Within SevenNet-0 (machine-learned potential), InGa3Al2As5N (#8) is found to have a conventional cell volume of 542.4 Å³ and a number of formula units Z of 2.

ZnGa2SSe3 (#1) was studied in PET-OMat-S (machine-learned potential), where its conventional cell volume equals 169.8 Å³ and its number of atoms in the cell equals 7.

Within r2SCAN+rVV10, NiSiSe (Pca21) is found to have a unit cell volume (12 atoms) of 182.8 Å³.

Within r2SCAN meta-GGA, Pd3AsSe2S3 (P212121) is found to have a unit cell volume (36 atoms) of 697.3 Å³.

Within r2SCAN+rVV10, Sc2MoO6 (#162) is found to have a unit cell volume of 100.6 Å³ and a number of atoms in the cell of 9.

Within r2SCAN meta-GGA, HfZrTc (#107) is found to have a conventional cell volume (Z = 2) of 117.0 Å³.

ZrNbN (#129) was studied in mBEEF, where its volume of the unit cell equals 85.43 Å³ and its number of formula units Z equals 2.

Within PET-OMAD-S (machine-learned potential), CaAu4Sb2 (R-3m) is found to have a volume of the conventional unit cell (hexagonal axes, 21 atoms) of 448.1 Å³.

Within r2SCAN+U, VWO4 (P-1) is found to have a unit-cell volume (12 atoms) of 130.3 Å³.

PTe (#12) was studied in r2SCAN+D3(BJ) (remark: doubtful: the cell's symmetry or starting geometry may have kept it from a lower structure), where its volume of the unit cell (Z = 12) equals 565.8 Å³.

Within MACE-MPA-0 (machine-learned potential), Pt2AuIn (#123) is found to have a unit cell volume of 68.73 Å³ and a number of atoms in the cell of 4.

breithauptite (NiSb) (P63/mmc) was studied in TPSS, where its volume of the unit cell (Z = 2) equals 68.25 Å³.

GaBP2 (#156) was studied in WC, where its cell volume equals 63.41 Å³, its number of formula units Z equals 1 and its volume per atom equals 15.85 Å³.

Ge2InSbTe5 (#160) was studied in rev-vdW-DF2, where its cell volume (hexagonal axes, Z = 3) equals 813.5 Å³ and its volume per atom equals 30.13 Å³.

AlSiP (#44) was studied in HSE06 hybrid DFT, where its conventional cell volume equals 246.5 Å³ and its number of atoms in the cell equals 12.

Within r2SCAN meta-GGA, epsilon-FeSi (P213) is found to have a cell volume V (8 atoms) of 87.84 Å³ and a volume per atom of 10.98 Å³.

Within r2SCAN0, L21 Pd2TiIn is found to have a unit cell volume of 261.6 Å³ and a number of formula units Z of 4.

Ce3SiCl2 (#71) was studied in r2SCAN meta-GGA, where its volume of the unit cell equals 309.0 Å³ and its number of formula units Z equals 2.

Mo6AgSe8 (#148) was studied in PET-OMat-S (machine-learned potential), where its unit cell volume (hexagonal axes) equals 951.9 Å³ and its number of atoms in the cell equals 45.

Mg2SnTe4 (I-42m) was studied in SevenNet-l3i5+D3(BJ) (machine-learned potential) (remark: doubtful: it relaxed to a cell whose proportions differ from the given one's by over 8%), where its unit cell volume equals 465.8 Å³ and its number of formula units Z equals 2.

Nb5Pt3 (Pmn21) was studied in r2SCAN meta-GGA, where its conventional cell volume equals 269.6 Å³ and its number of formula units Z equals 2.

Ca4Nb2O9 (#176) was studied in r2SCAN meta-GGA, where its unit cell volume (Z = 2) equals 418.1 Å³.

Within GFN1-xTB (tight binding), Al4GaNP4 (#44) is found to have a volume of the unit cell (20 atoms) of 394.3 Å³.

Within GGA-PBEsol, In3AlN4 (P3m1) is found to have a conventional cell volume of 113.1 Å³ and a number of formula units Z of 1.